Simulation summary

## orthorhombic Si6TaTi2 (001) surface (C222), 6.5 Å thick film
PBEsol+DMFT results
electronic specific-heat coefficient γ: 22.104 mJ/(mol K²)

## tetragonal Bi2CrO6 (P42/mnm)
DFT-r2SCAN results
energy above the convex hull: 242 meV per atom
cohesive energy: 4.13 eV atom⁻¹
N(E_F): 0.11 per eV per atom
Sommerfeld parameter γ from the bare DOS at E_F: 2.34 mJ/(mol K²)
ρ: 8.10 g/cm³
energy of formation including the spin-orbit interaction: -1.237 eV atom⁻¹

## monoclinic BaRh2S6Si (C2)
PET-OMat, harmonic, on a structure that the potential relaxed and DFT didn't results
upper-to-lower edge frequency ratio of the lowest phonon band gap (machine-learning potential, 1 if no gap): 1.1
zero-point energy from a machine-learned potential: 43.2 meV per atom
vibrational entropy at 298 K by a learned potential: 283 J/(mol K)

## Sc2CoGe3 (Cm)
DFT-r2SCAN results
energy above the convex hull: 91 meV per atom
cohesive energy: 4.63 eV atom⁻¹
N(E_F): 0.48 per eV per atom
Sommerfeld parameter γ from the bare DOS at E_F: 6.78 mJ/(mol K²)
ρ: 6.08 g/cm³

## hexagonal Ni3W4 (P6/mmm)
PBEsol+DMFT results
electronic specific-heat coefficient γ: 23.744 mJ/(mol K²)

## trigonal MoNbSeTe3 (P3m1)
PBEsol+DMFT results
electronic specific-heat coefficient γ: 10.950 mJ/(mol K²)

## rhombohedral CoFe5Ni (R3m)
PBEsol+DMFT results
electronic specific-heat coefficient γ: 58.268 mJ/(mol K²)

## CrB-type YGe (Cmcm)
r2SCAN, quasi-harmonic to first order, at constant pressure, with the electrons' part, if any results
r2SCAN isobaric heat capacity at 300 K: 49.2 J/(mol K)

## monoclinic MnO4Sb (Cm)
r2SCAN+U results
energy above the convex hull: 98 meV per atom
N(E_F): 0.05 per eV per atom
Sommerfeld parameter γ from the bare DOS at E_F: 0.72 mJ/(mol K²)
ρ: 5.39 g/cm³
energy of formation including the spin-orbit interaction: -1.724 eV atom⁻¹

## Li6LaPd2 (P4/mmm)
DFT-r2SCAN results
energy above the convex hull: 6 meV per atom
cohesive energy: 2.71 eV atom⁻¹
N(E_F): 0.40 per eV per atom
Sommerfeld parameter γ from the bare DOS at E_F: 8.46 mJ/(mol K²)
ρ: 3.69 g/cm³

## Ba2NiO4 (I4/mmm)
DFT-r2SCAN results
energy above the convex hull: 100 meV per atom
cohesive energy: 4.96 eV atom⁻¹
N(E_F): 0.65 per eV per atom
Sommerfeld parameter γ from the bare DOS at E_F: 10.71 mJ/(mol K²)
ρ: 6.48 g/cm³

## orthorhombic HfPtSi (Pnma)
DFT-r2SCAN results
softest optical mode frequency at q = 0 (negative if unstable): 74.06 cm⁻¹
orientation-averaged linear thermal expansion coefficient α_L(300 K): 7.806 10⁻⁶/K
overall Grueneisen parameter (T = 300 K): 2.066
constant-pressure heat capacity at 300 K: 69.06 J/(mol K)
entropy S at T = 298.15 K: 94.68 J/(mol K)

## Au2InGeTe4 (I-4)
r2SCAN+rVV10 results
energy above the convex hull: 133 meV per atom
cohesive energy: 3.10 eV atom⁻¹
N(E_F): 0.46 per eV per atom
Sommerfeld parameter γ from the bare DOS at E_F: 8.56 mJ/(mol K²)
ρ: 7.03 g/cm³
energy of formation including the spin-orbit interaction: -0.043 eV atom⁻¹

## monoclinic SnTe4Zr (P2/m)
r2SCAN+rVV10, harmonic, at constant volume results
harmonic phonon specific heat C_ph at 298 K using the r2SCAN functional: 146.4 J/(mol K)

## rhombohedral Ag2Ga2Sc (R-3m)
DFT-r2SCAN results
energy above the convex hull: 132 meV per atom
cohesive energy: 3.33 eV atom⁻¹
N(E_F): 0.31 per eV per atom
Sommerfeld parameter γ from the bare DOS at E_F: 3.60 mJ/(mol K²)
ρ: 7.49 g/cm³

## monoclinic Cu4F8K (C2/m)
r2SCAN+U results
energy above the convex hull: 104 meV per atom
N(E_F): 0.99 per eV per atom
Sommerfeld parameter γ from the bare DOS at E_F: 30.4 mJ/(mol K²)
ρ: 3.47 g/cm³

## tetragonal CoIrPt8 (P4/m)
PBEsol+DMFT results
electronic specific-heat coefficient γ: 78.97 mJ/(mol K²)

## Sc2W4Ga3C3 (C2/c)
DFT-r2SCAN results
energy above the convex hull: 28 meV per atom
cohesive energy: 6.30 eV atom⁻¹
N(E_F): 0.42 per eV per atom
Sommerfeld parameter γ from the bare DOS at E_F: 11.8 mJ/(mol K²)
ρ: 10.59 g/cm³
energy of formation including the spin-orbit interaction: -0.343 eV atom⁻¹

## NiRuSbO6 (P-31c)
r2SCAN+U results
heat capacity at constant volume (50 K): 18.9 J/(mol K)
heat capacity at constant volume (100 K): 58.5 J/(mol K)
heat capacity at constant volume (200 K): 124.2 J/(mol K)
heat capacity at constant volume (298 K): 163.8 J/(mol K)
heat capacity at constant volume (600 K): 206.1 J/(mol K)
heat capacity at constant volume (1000 K): 216.9 J/(mol K)

## rhombohedral Hf2N2Zr (R-3m)
DFT-r2SCAN results
300 K volume: 14.19 A^3/atom
density ρ at T = 300 K: 11.15 g/cm³
static bulk modulus B_0: 216 GPa
0 K bulk modulus: 212 GPa
300 K bulk modulus: 210 GPa
heat capacity C_p at 300 K: 106.0 J/(mol K)

## NiCo5Ge3 (P63/mcm)
PBEsol+DMFT results
electronic specific-heat coefficient γ: 46.098 mJ/(mol K²)

## PdGeTe4 (P2/m)
r2SCAN+rVV10 results
energy above the convex hull: 23 meV per atom
cohesive energy: 3.26 eV atom⁻¹
N(E_F): 0.42 per eV per atom
Sommerfeld parameter γ from the bare DOS at E_F: 5.88 mJ/(mol K²)
ρ: 7.47 g/cm³
energy of formation including the spin-orbit interaction: -0.172 eV atom⁻¹

## orthorhombic AsErSe (Pnma)
DFT-r2SCAN results
heat capacity at constant volume (50 K): 26.7 J/(mol K)
heat capacity at constant volume (100 K): 54.3 J/(mol K)
heat capacity at constant volume (200 K): 68.7 J/(mol K)
heat capacity at constant volume (298 K): 72.0 J/(mol K)
heat capacity at constant volume (600 K): 74.1 J/(mol K)
heat capacity at constant volume (1000 K): 74.7 J/(mol K)

## monoclinic AgIn3La2 (Cm)
DFT-r2SCAN results
energy above the convex hull: 19 meV per atom
cohesive energy: 3.60 eV atom⁻¹
N(E_F): 0.61 per eV per atom
Sommerfeld parameter γ from the bare DOS at E_F: 8.64 mJ/(mol K²)
ρ: 7.37 g/cm³